Computed values

| crystal | space group | case | theory | remark | result |
|---|---|---|---|---|---|
| (0001) ScAuGe surface | P6₃mc, No. 186 | terminated by a half-occupied layer of Sc, with Au beneath and, on the other side, terminated by a half-occupied layer of Sc, with Ge beneath | r²SCAN | - | mean surface energy 1.44 J/m²; mean tensile surface stress averaged over directions 0.4 N/m |
| CsHBrF | Pm | - | r2SCAN+rVV10 shifted to the HSE06 gap | - | refractive index at 589 nm (at 38° from c) 1.62; refractive index at 589 nm (along b) 1.62; refractive index at 589 nm (at 21° from a) 1.69 |
| HfAuGa | P6̄m2, No. 187 | - | r²SCAN | - | formation energy -0.57 eV per atom |
| HfFeCoB₂ | I4̄m2, No. 119 | - | r²SCAN | - | plasma frequency 4.67 eV; rms Fermi velocity 4.02 ×10⁵ m/s; resistivity times mean free path 10.6 ×10⁻¹⁶ Ω m²; lowest plasma frequency 4.03 eV; highest plasma frequency 5.75 eV; resistivity times mean free path along best axis 8.27 ×10⁻¹⁶ Ω m² |
| Ag2Au3In2 | C2/m | - | r²SCAN | - | reflectance (450 nm) 73 %; reflectance (550 nm) 76 %; reflectance (633 nm) 79 %; reflectance (650 nm) 80 % |
| (0001) Mg₆RhAg₂ surface | P3̄m1, No. 164 | 8.7 Å film | PBEsol | - | calculated band gap 0.00 eV |
| GaAlN₂ | Pmmn, No. 59 | -1% biaxial strain in the (100) plane | PET-OMat-S+D3(BJ) (machine-learned potential) | - | volume 8.7 Å³ per atom |
| Ni2FeSbO6 | R3 | - | r2SCAN+U and HSE06 | signs depend on the cell's orientation | piezoelectric stress coefficient (e11) -0.02 C/m²; piezoelectric stress coefficient (e14) 0.05 C/m²; piezoelectric stress coefficient (e15) 0.52 C/m²; piezoelectric stress coefficient (e22) 0.25 C/m²; piezoelectric stress coefficient (e31) 0.15 C/m²; piezoelectric stress coefficient (e33) 0.18 C/m² |
| Li₂NiCl₅ | Cmcm, No. 63 | - | r2SCAN+U+rVV10 | - | distance to the next valence band of its spin 0.00 eV |
| Zr2Fe3Ge | P63/mmc | - | r²SCAN | - | elastic constant (C11) 290 GPa; elastic constant (C12) 72.4 GPa; elastic constant (C13) 60.1 GPa; elastic constant (C33) 258 GPa; elastic constant (C44) 69.3 GPa |
| Ru₃Al₅ | P4mm, No. 99 | - | PBEsol | - | lowest optical phonon at the zone centre (negative if imaginary) 62.57 cm⁻¹; resistivity from phonons at 300 K (in the basal plane) 25.78 μΩ cm; resistivity from phonons at 300 K (along c) 85.70 μΩ cm; electron-phonon coupling constant λ 0.867; electrons' mean free path at 300 K 6.356 nm |
| Na3SiS3 | P21/c | - | HSE06 | - | calculated band gap 3.95 eV |
| Ba2Cu2Te4O11Br2 | P-1 | - | r2SCAN+U | - | formation energy -1.60 eV per atom |
| Mn₃RhAs₄ | P2/m, No. 10 | - | r²SCAN | - | site moments (Rh) 0.34 μB |
| C₂H₁₂ClNNa₂O₈P₂ | P2₁/m, No. 11 | - | HSE06 | - | calculated band gap 6.98 eV |
| Mn2NiRh9 | P4/mmm | - | r²SCAN | - | quadrupole coupling size (Ni) 1.72 MHz; highest NQR line (Ni) 0.860 MHz |
| Sr₄LaO(BO₃)₃ | Cm, No. 8 | at 300 K | r²SCAN | - | lattice thermal conductivity within one 100 nm grain (a) 1.0 W/(m K); lattice thermal conductivity within one 100 nm grain (b) 1.0 W/(m K); lattice thermal conductivity within one 100 nm grain (c) 1.5 W/(m K) |
| Cu₂Nb₈O₂₁ | C2/m, No. 12 | Cu vacancy hopping, ion charge: 1, path: the easiest | r2SCAN on a learned potential's paths | - | migration barrier 1.13 eV |
| Sc₃ZrN₄ | Pm3̄m, No. 221 | - | r2SCAN, from the Fermi surface | - | mean plasma frequency 4.94 eV |
| Sn₄TeSe₃ | Pm, No. 6 | - | r2SCAN+rVV10 | - | absorption of a small sphere in water (400 to 700 nm) 9.1 μm²/μm³; absorption of a small sphere in water (700 to 1350 nm) 1.9 μm²/μm³ |
| HfZrON₂ | I4mm, No. 107 | - | r²SCAN | - | rms displacement at 298 K (N, c) 0.098 Å; rms displacement at 298 K (N, perpendicular to c) 0.067 Å |
| C₂₁N | P1̄, No. 2 | no spin | r2SCAN+rVV10 | - | formation energy 0.04 eV per atom |
| NaCl-type LaBi (100)/B2 HoRh (110) interface | - | - | r2SCAN+rVV10 | - | work of separation 1.70 J/m²; shortest distance across 2.80 Å; contact potential -0.00949 eV |
| half-Heusler VCoSb | - | - | r²SCAN | - | volume 16.4 Å³ per atom |